DFT results

Calculations on As2LaMg2 (P-3m1) with PET-OMat-S (machine-learned potential) yield a conventional cell volume (Z = 1) of 121.9 Å³.

Calculations on HfNb2O9Pb3 (Cmmm) with MACE-MPA-0 (machine-learned potential) yield a conventional cell volume (Z = 2) of 422.7 Å³.

With HSEsol, we obtain for rock-salt BaO (Fm-3m) a conventional cell volume of 164.1 Å³, a number of formula units Z of 4 and a volume per atom of 20.51 Å³.

With r2SCAN, we obtain for GePdTe (Pca2_1) a conventional cell volume of 253.9 Å³ and a number of formula units Z of 4.

Calculations on AgGaSeTe (P4mm) with PBEsol yield a conventional cell volume (4 atoms) of 85.62 Å³ and a volume per atom of 21.41 Å³.

Calculations on FeGe2SeTe2 (P3m1) with LDA (remark: not the ground state; doubtful) yield a conventional cell volume (6 atoms) of 124.1 Å³ and a volume per atom of 20.68 Å³.

With r2SCAN, we obtain for LiMgN (F-43m) a conventional cell volume of 121.9 Å³ and a number of atoms in the cell of 12.

With r2SCAN, we obtain for BaMnO2 (Cmcm) a conventional cell volume (16 atoms) of 270.1 Å³ and a volume per atom of 16.88 Å³.

With r2SCAN, we obtain for B6O13Zn4 (I-43m) a conventional cell volume of 415.4 Å³ and a number of formula units Z of 2.

Calculations on LiCa2Tl (Fm-3m) with r2SCAN yield a conventional cell volume (Z = 4) of 454.5 Å³.

Calculations on FeCoGe2 (P21) with r2SCAN yield a conventional cell volume (8 atoms) of 99.68 Å³.

With LDA, we obtain for LaNbO4 (P-4m2) a conventional cell volume of 72.96 Å³ and a number of formula units Z of 1.